DFT results

Q: What does r²SCAN+rVV10 with HSE06 band edges give for LiNbO2(0001)/Sr3BiN(110)?
A: The conduction offset (film less substrate) is 0.66 eV.

Q: What does hybrid DFT (HSE06) give for F-43m CdSe(110) on I-42d CuInTe2(110) (remark: this method missed its lab check)?
A: The conduction offset (film less substrate) is -0.61 eV.

Task: estimate the hybrid DFT (HSE06) result for MgGeP2(101)/CuAlSe2(101), fit 2 (remark: this method missed its lab check).
Answer: conduction offset (film less substrate) -0.44 eV

Task: estimate the r²SCAN+rVV10 with dielectric-dependent hybrid r²SCAN band edges result for I-42d CuAlS2(110) on F-43m BeSe(110) (remark: this method missed its lab check).
Answer: conduction offset (film less substrate) -0.18 eV

Task: estimate the r²SCAN+rVV10 with HSE06 band edges result for P-3m1 Mg3Nb6O11(11-20) on R3m GeTe(11-20).
Answer: conduction offset (film less substrate) 0.39 eV